DFT (LDA) predicts that CdSrO2 (space group Pnma, No. 62) has a cell volume of 228.7 Å³, a number of atoms in the cell of 16 and a volume per atom of 14.29 Å³.
DFT-r2SCAN gives RhTi2Mg (space group P4/nmm, No. 129) a cell volume (8 atoms) of 138.0 Å³.
rSCAN predicts that D022 TaAl3 (space group I4/mmm) has a cell volume (Z = 2) of 125.0 Å³ and a volume per atom of 15.62 Å³.
HSE06+D3 predicts that GeAsS3Cl (space group C2/m, No. 12) has a cell volume (48 atoms) of 1257 Å³ and a volume per atom of 26.18 Å³.
MACE-MPA-0 (machine-learned potential) predicts that In2TeP (space group Imma) has a cell volume of 469.4 Å³ and a number of formula units Z of 4.
revPBE+D3 predicts that D024 TiPd3 (space group P63/mmc) has a cell volume (16 atoms) of 227.8 Å³.
DFT-r2SCAN gives AgRbSe (space group P63/mmc, No. 194) a cell volume of 178.3 Å³ and a number of formula units Z of 2.
SCAN+rVV10 predicts that CdNaKSe2 (space group I-4m2, No. 119) has a cell volume of 274.0 Å³, a number of atoms in the cell of 10 and a volume per atom of 27.40 Å³.
r²SCAN+D4 predicts that HfTiCl4 (space group P1) has a cell volume of 402.8 Å³ and a number of formula units Z of 3.
r²SCAN+rVV10 predicts that C17H19NO2 (space group P21) has a cell volume (Z = 2) of 649.7 Å³ and a volume per atom of 8.330 Å³.
r²SCAN+U+rVV10 predicts that Cs2VCl5F (space group I4mm) has a cell volume of 508.3 Å³ and a number of formula units Z of 2.
vdW-DF predicts that GaAgMgTe3 (space group Cm, No. 8) has a cell volume of 414.4 Å³ and a number of formula units Z of 2.
PET-OMat-S (machine-learned potential) predicts that Fe12La (space group I4/mmm, No. 139) has a cell volume (Z = 2) of 346.5 Å³.
DFT-r2SCAN predicts that PbGe (space group F-43m, No. 216) has a cell volume of 257.8 Å³, a number of formula units Z of 4 and a volume per atom of 32.23 Å³.
DFT-r2SCAN predicts that Pb3CdRh2 (space group Fmmm, No. 69) has a cell volume (Z = 4) of 561.2 Å³ and a volume per atom of 23.38 Å³.
DFT-HSE06 predicts that AgLi3Sr4Te4F4 (space group I-42m, No. 121) has a cell volume of 714.8 Å³ and a number of formula units Z of 2.
DFT-r2SCAN predicts that SnIrTi6 (space group Amm2, No. 38) has a cell volume (16 atoms) of 273.1 Å³.
DFT-r2SCAN predicts that Al4AuPtBa2 (space group Amm2, No. 38) has a cell volume (Z = 2) of 399.2 Å³.
DFT-PBEsol predicts that H2V2O5 (space group C2/m, No. 12) has a cell volume of 163.6 Å³ and a number of formula units Z of 2.
SevenNet-0 (machine-learned potential) gives rock-salt CaSe (space group Fm-3m) a cell volume of 212.1 Å³ and a number of atoms in the cell of 8.
r²SCAN+rVV10 gives cesium tetrathioarsenate (Cs3AsS4) (space group I-43m, No. 217) a cell volume of 565.4 Å³ and a number of formula units Z of 2.
DFT-PBE gives IrNi (space group P4/mmm, No. 123) a cell volume (Z = 1) of 25.49 Å³ and a volume per atom of 12.75 Å³.
MACE-MPA-0+D3(BJ) (machine-learned potential) predicts that titanium dioxide(B) has a cell volume of 290.3 Å³ and a number of atoms in the cell of 24.
DFT-PBEsol predicts that Sr2GeS4 (space group Fddd) has a cell volume of 1525 Å³ and a number of atoms in the cell of 56.